| compound | symmetry | theory | result |
|---|---|---|---|
| YCu2Ge2 | I4/mmm, tetragonal | PET-OMAD-S (machine-learned potential) | unit-cell volume 163.0 Å³; number of formula units Z 2 |
| BaCaGeS4 | P21/m | r²SCAN+rVV10 | volume of the unit cell 351.8 Å³; number of formula units Z 2 |
| LaPt2In | P63/mmc, hexagonal | r2SCAN meta-GGA | volume of the conventional unit cell 176.3 Å³; number of formula units Z 2 |
| Sr3Sc2Bi4 | C2/m, monoclinic | r²SCAN+rVV10 | conventional cell volume 632.0 Å³; number of atoms in the cell 18 |